DFT results

According to r2SCAN+rVV10 with HSE06 band edges, arsenic-site carbon in MgSnAsP [I2_12_12_1] (growth conditions giving the lowest defect formation energy) has a midgap formation energy of 2.76 eV.